First-principles data

| compound | symmetry | method | E_hull [meV atom⁻¹] | cohesive energy of the solid [eV atom⁻¹] | DOS(E_F) [per eV per atom] | γ_band [mJ/(mol K²)] | D_calc [g/cc] | formation energy E_f calculated with spin–orbit coupling (SOC) [eV atom⁻¹] |
|---|---|---|---|---|---|---|---|---|
| Pd5Ag2Sb | I4/mmm | r2SCAN meta-GGA | 5 | 3.85 | 0.42 | 8.00 | 11.21 | -0.245 |
| La3RhPt | P2_1/m | r2SCAN meta-GGA | 39 | 5.43 | 0.76 | 9.00 | 8.06 | -0.827 |
| Mg6Sn3Bi | Cmc2_1 | r2SCAN meta-GGA | 120 | 2.37 | 0.34 | 8.0 | 4.41 | -0.138 |
| HfTi2Ir2In3 | Amm2 | r2SCAN meta-GGA | 15 | 5.27 | 0.24 | 4.48 | 11.34 | -0.627 |